Task: estimate the r2SCAN+rVV10 result for Y6GeTe3Se2 (space group C2/m).
Answer: C46 23.5 GPa

Task: estimate the r2SCAN+rVV10 result for CaCl2·2H2O (space group Pbcn).
Answer: C44 8.4 GPa, C55 3.7 GPa and C66 16.1 GPa

Task: estimate the r2SCAN+U result for Ni2GeF8 (space group C2/m).
Answer: C44 29.1 GPa, C55 20.8 GPa, C66 24.3 GPa, C15 17.7 GPa, C25 -2.3 GPa and C35 1.5 GPa

Q: What does r2SCAN+U and HSE06 give for MoVO5 (space group Cm)?
A: The C46 is 5.1 GPa.

Task: estimate the r2SCAN+rVV10 result for C10H8ClN3O2 (space group P-1).
Answer: C11 13.2 GPa, C12 6.0 GPa, C13 8.4 GPa, C22 25.0 GPa, C23 8.8 GPa and C33 18.9 GPa

Q: What does r2SCAN give for Sc3CS2 (space group C2/m)?
A: The C44 is 91.4 GPa, the C55 is 93.1 GPa, the C66 is 92.1 GPa, the C15 is -14.1 GPa, the C25 is 15.9 GPa and the C35 is 0.6 GPa.

Q: What does r2SCAN+rVV10 give for Li2C2N8·2H2O (space group P-1)?
A: The C45 is -0.9 GPa, the C46 is -3.5 GPa and the C56 is -1.7 GPa.

Task: estimate the r2SCAN+U result for Ti4Y3CaO12 (space group P1).
Answer: C44 94.7 GPa, C55 82.4 GPa, C66 91.8 GPa, C14 4.0 GPa, C15 7.6 GPa and C16 -2.6 GPa